Q: What does DFT-r2SCAN give for a disordered solid solution of Pt₂.₂₅Sc₀.₇₅In [Pm3̄m] (remark: The cell didn't keep the structure that is given, since its atoms moved up to 1.0 Å from their sites and it was strained by 8%, so its values are those of a distorted form)?
A: The average Pt–Pt bond length is 3.03 Å, the avg. interatomic distance for bonded Pt–Sc pairs is 2.84 Å, the avg. interatomic distance for bonded Pt–In pairs is 2.94 Å, the average Sc–Sc bond length is 3.30 Å and the avg. interatomic distance for bonded Sc–In pairs is 3.08 Å.